Calculated properties

Compound & Space group & Functional & Result \\
\hline
InPd$_4$SbSn$_2$ & I4/mmm & PET-OMat-S (machine-learned potential) & conventional cell volume (Z = 2) 337.3 Å³ \\
CrB-type niobium monoboride & - & DFT (PBE) & unit-cell volume (Z = 4) 91.76 Å³; volume per atom 11.47 Å³ \\
cubic lead titanate & Pm$\bar{3}$m & PBE+U & unit-cell volume 62.84 Å³; number of formula units Z 1; volume per atom 12.57 Å³ \\
Ag$_2$Br$_6$Te & R$\bar{3}$ & DFT (LDA) & unit cell volume (hexagonal axes, 27 atoms) 694.8 Å³ \\
Ba$_2$BiSn & P4/mmm & DFT (r2SCAN) & unit cell volume 151.5 Å³; number of formula units Z 1 \\
As$_3$Be$_4$Rb & P4/mmm & PET-OMAD-S (machine-learned potential) & unit-cell volume 139.8 Å³; number of formula units Z 1 \\
Li2LaPuO2Se2 & P4mm & DFT (r2SCAN) & cell volume V 147.9 Å³; number of atoms in the cell 8 \\
Mn$_5$Mo & C2/m & DFT (PBEsol) & volume of the unit cell (Z = 2) 137.5 Å³; volume per atom 11.46 Å³ \\
Rb2TeO4 & I-42m & r2SCAN+D3(BJ)-ATM & unit cell volume 406.4 Å³; number of formula units Z 2 \\
AsCaK & P4/nmm & DFT (r2SCAN) & unit cell volume 200.5 Å³; number of formula units Z 2 \\
Au$_4$Cu$_4$In & I4/m & DFT (PBEsol) & volume of the unit cell (18 atoms) 272.8 Å³ \\
cubic K3ScF6 & Fm-3m & DFT (LDA) & unit cell volume 663.7 Å³; number of formula units Z 4; volume per atom 16.59 Å³ \\
NbS$_8$Ta & P422 & DFT (PBE) & unit cell volume 190.2 Å³; number of formula units Z 1 \\
Zr5C2N3 & R-3m & DFT (PBEsol) & cell volume (hexagonal axes) 365.4 Å³; number of atoms in the cell 30 \\
AlHf$_2$ & Amm2 & r2SCAN+D3(BJ) & volume of the unit cell (12 atoms) 239.4 Å³ \\
MgPb$_5$S$_3$Se$_3$ & P4/mmm & DFT (PBEsol) & unit cell volume (Z = 1) 312.6 Å³ \\
Ba$_2$Li$_3$N$_4$Nb & C2/c & DFT (r2SCAN) & unit cell volume (Z = 4) 615.6 Å³ \\
rock-salt hafnium carbide & Fm$\bar{3}$m & MS2 & unit-cell volume (8 atoms) 98.12 Å³; volume per atom 12.27 Å³ \\
AlAs$_3$GaIn & P3m1 & PET-OMat-S (machine-learned potential) & cell volume 153.6 Å³; number of atoms in the cell 6 \\
CaGeP$_2$ & I$\bar{4}$2d & SevenNet-0 (machine-learned potential) & unit-cell volume 372.0 Å³; number of formula units Z 4 \\
GeO$_6$SiSn & P2 & DFT (PBEsol) & cell volume 157.4 Å³; number of formula units Z 1 \\
Al$_8$MnPt$_2$ & Immm & DFT (r2SCAN) & volume of the unit cell 334.4 Å³; number of formula units Z 2; volume per atom 15.20 Å³ \\
NaBi(CO3)2 & Pmc21 & hybrid DFT (HSE06) & unit cell volume 243.0 Å³; number of formula units Z 2; volume per atom 12.15 Å³ \\
CdTe$_4$V$_2$ & C2/m & MACE-MPA-0 (machine-learned potential) & unit cell volume 371.5 Å³; number of formula units Z 2; volume per atom 26.53 Å³ \\
H$_4$Pb$_2$Zr$_3$ & I4/mmm & DFT (r2SCAN) & volume of the conventional unit cell 257.6 Å³; number of atoms in the cell 18 \\
Ba$_3$BiGe$_3$KO$_{14}$Zn$_2$ & P2$_1$ & DFT (r2SCAN) & unit cell volume (Z = 2) 804.5 Å³; volume per atom 16.76 Å³ \\
Cu$_2$MoTe$_5$ & P2 & r2SCAN+rVV10 & volume of the unit cell (24 atoms) 721.7 Å³ \\
CdGd$_2$Se$_4$ & I$\bar{4}$2d & DFT (r2SCAN) & conventional cell volume (28 atoms) 801.9 Å³; volume per atom 28.64 Å³ \\
B20 cobalt monosilicide & - & DFT (PBE) & volume of the unit cell (8 atoms) 86.89 Å³; volume per atom 10.86 Å³ \\
Au$_4$Sc & I4/m & DFT (PBEsol) & conventional cell volume 172.2 Å³; number of formula units Z 2 \\
PZT 50/50 (Pb$_2$ZrTiO$_6$) & Imm2 & DFT (LDA) & unit-cell volume (20 atoms) 259.1 Å³; volume per atom 12.96 Å³ \\
P$_3$SbSn$_2$Zn$_2$ & C2 & PET-OMAD-S (machine-learned potential) & conventional cell volume 386.1 Å³; number of formula units Z 2 \\